Crystal; Space group; Method; Remark; Result
OsBe2; I4/mmm; DFT-r2SCAN; -; net magnetisation 0.00 μB per formula unit
η-Nb3Ni2Si; -; DFT-r2SCAN; -; net magnetisation 0.00 μB per formula unit
Hf2VS3Se3; Cm; HSE12s; another spin order may be lower; net moment per formula unit 1.72 μB
CrIr6Pd; P4/mmm; TASK; doubtful; net moment 0.05 μB/formula unit
Y4V3SnO14; R-3m; DFT-r2SCAN; another spin order may be lower; total spin moment per formula unit 3.01 μB
Cs3TlCo2Br8; P-3m1; r²SCAN+U+rVV10; -; total spin moment per formula unit 0.00 μB
LiInSi2O6 clinopyroxene; -; DFT-r2SCAN; -; total magnetic moment 0.00 μB/formula unit
cubic scandium dodecaboride; -; DFT-r2SCAN; -; total magnetic moment per formula unit 0.00 μB